Simulation summary

PET-OMAD-S (machine-learned potential) predicts that Mg2BePAs (P3m1) has a unit cell volume (Z = 1) of 88.06 Å³.
r2SCAN+rVV10 gives the Ti-Fe compound Ti3Fe (Immm) a unit cell volume of 117.6 Å³ and a number of atoms in the cell of 8.
GGA-PBEsol predicts that PbSi3Ge4 (P3m1) has a unit cell volume (Z = 2) of 374.4 Å³ and a volume per atom of 23.40 Å³.
r²SCAN gives Ba2Sc2Se5 (Cmcm) a unit cell volume (36 atoms) of 1029 Å³.
r²SCAN predicts that SrNiAuGa2 (P4/nmm) has a unit cell volume (Z = 2) of 195.8 Å³.
HSE06 gives TlSbF4 (C2) a unit cell volume of 261.9 Å³ and a number of formula units Z of 2.
GGA-PBEsol predicts that TaNi2P2 (tantalum nickel phosphide) (P-3m1) has a unit cell volume of 66.13 Å³, a number of atoms in the cell of 5 and a volume per atom of 13.23 Å³.
r²SCAN predicts that the Mn-Pd-In compound MnPd6In (I4mm) has a unit cell volume of 247.0 Å³, a number of atoms in the cell of 16 and a volume per atom of 15.44 Å³.
MEAM (force field) gives the V-Ni compound V5Ni (P2/m) a unit cell volume of 79.14 Å³ and a number of formula units Z of 1.
r2SCAN+rVV10 predicts that Y2CuO2I3 (P4/nmm) has a unit cell volume (Z = 2) of 386.7 Å³.
revPBE gives orthorhombic LuFeO3 a unit cell volume of 228.0 Å³ and a number of formula units Z of 4.
r²SCAN gives Fe2Co3IrSi2 (iron cobalt iridium silicide) (P-4m2) a unit cell volume (Z = 1) of 93.68 Å³ and a volume per atom of 11.71 Å³.
r²SCAN predicts that InV2O5 (indium vanadium oxide) (Cmcm) has a unit cell volume of 386.2 Å³ and a number of formula units Z of 4.
GGA-PBEsol gives Mg2Pb3S4Se (R-3m) a unit cell volume (hexagonal axes) of 686.2 Å³ and a number of atoms in the cell of 30.
r2SCAN+rVV10 gives GaTaW8Se3S15 (P-3m1) a unit cell volume of 1137 Å³ and a number of atoms in the cell of 56.
LDA gives In2Ga3P4As (R3m) a unit cell volume (hexagonal axes, 30 atoms) of 667.4 Å³.
PBE+D4 predicts that cadmium selenide (P-6m2) has a unit cell volume (2 atoms) of 47.55 Å³.
r²SCAN predicts that beta-NaS (P63/mmc) has a unit cell volume (8 atoms) of 174.0 Å³.
r²SCAN gives Y6Mg23Zn (Fm-3m) a unit cell volume of 2933 Å³ and a number of formula units Z of 4.
r2SCAN+rVV10 predicts that K10I9 (potassium iodide) (C2/m) has a unit cell volume of 1711 Å³, a number of formula units Z of 2 and a volume per atom of 45.03 Å³.
GGA-PBEsol gives beta-lithium nitride a unit cell volume (8 atoms) of 67.42 Å³.
GGA-PBEsol gives HfZr2N3 (Cmcm) a unit cell volume of 279.6 Å³, a number of atoms in the cell of 24 and a volume per atom of 11.65 Å³.
r2SCAN+U gives CoPa4O10 (cobalt protactinium oxide) (I4/m) a unit cell volume (Z = 2) of 385.5 Å³.
PET-OMAD-S+D3(BJ) (machine-learned potential) predicts that AlB7N8 (Fmm2) has a unit cell volume (64 atoms) of 586.7 Å³ and a volume per atom of 9.167 Å³.
HSE06 predicts that FeMnO3 (iron manganese oxide) (R-3) has a unit cell volume (hexagonal axes) of 299.9 Å³ and a number of formula units Z of 6.
r²SCAN gives aluminum sulfide (R-3c) a unit cell volume (hexagonal axes) of 517.2 Å³, a number of atoms in the cell of 30 and a volume per atom of 17.24 Å³.
PBE+D3 predicts that cadmium sulfide (P-6m2) has a unit cell volume (Z = 1) of 41.75 Å³.
r²SCAN predicts that the Ta-Ni-Zn compound TaNi5Zn2 (I4/mmm) has a unit cell volume (Z = 2) of 188.6 Å³.
r²SCAN predicts that SrTiO (strontium titanium oxide) (C2/m) has a unit cell volume (Z = 52) of 2705 Å³.
r2SCAN+rVV10 predicts that Pb7BeI16 (Cm) has a unit cell volume (Z = 2) of 2037 Å³.
GGA-PBEsol predicts that the Ni-In-Zn compound Ni2InZn (I4/mmm) has a unit cell volume of 105.9 Å³ and a number of formula units Z of 2.
r²SCAN predicts that the Co-Ni-Al compound Co2NiAl (P4/mmm) has a unit cell volume of 45.01 Å³, a number of formula units Z of 1 and a volume per atom of 11.25 Å³.